amorphous Fe0.68B0.12Nb0.12Co0.08 alloy was studied in r2SCAN meta-GGA (remark: a learned potential made the glass), where its mass per unit volume equals 7.76 g/cc.

BCNiY (P4/nmm) was studied in r2SCAN meta-GGA, where its theoretical density equals 5.88 g/cc, its energy relative to competing phases equals -23 meV atom⁻¹, its atomization energy per atom equals 6.24 eV per atom and its density of states at the Fermi level equals 0.16 per eV per atom.

Within r2SCAN meta-GGA, La9Ru2Sn3 (P-3m1) is found to have a theoretical density of 6.654 g/cc, a mean distance to the closest neighbouring atom of 2.902 Å, an a of 7.511 Å, a unit cell dimension c of 9.238 Å and an average of the 6 shortest interatomic distances from the Ru site of 2.710 Å.

Experimentally, BiCrO3 (perovskite, C2/c) has a density of 8.715 g/cm³ (from unit-cell volume). Within r2SCAN meta-GGA, bismuth chromite (BiCrO3) (R3c) is found to have a theoretical density of 8.62 g/cc, an energy relative to competing phases of 21 meV atom⁻¹ and an atomization energy per atom of 4.70 eV per atom.

Within r2SCAN meta-GGA, Mg3Mo3N10W2 (Cmcm) is found to have a theoretical density of 7.43 g/cc, an energy relative to competing phases of 195 meV atom⁻¹, an atomization energy per atom of 5.45 eV per atom and a density of states at the Fermi level of 0.45 per eV per atom.

Within r²SCAN+rVV10, Ga2O3Ta (P-31m) is found to have a theoretical density of 6.96 g/cc, an energy relative to competing phases of 204 meV atom⁻¹, an atomization energy per atom of 5.75 eV per atom and a density of states at the Fermi level of 0.15 per eV per atom.

Within r²SCAN+rVV10, a-Si0.75P0.18Al0.07O2.06 (remark: a learned potential made the glass) is found to have a density (d) of 2.239 g/cc, an elastic modulus (E) of 60.405 GPa, a cation coordination number (mean) of 4.021, a mean bond length of 1.614 Å and a formation energy per atom of -2.836 eV per atom.

Ca2O8Si3 (C2/m) was studied in r2SCAN meta-GGA, where its theoretical density equals 3.599 g/cc, its mean distance to the closest neighbouring atom equals 1.835 Å, its a equals 10.99 Å, its lattice constant b equals 5.586 Å, its unit cell dimension c equals 4.666 Å and its interaxial angle β in the conventional cell equals 109.7 degrees.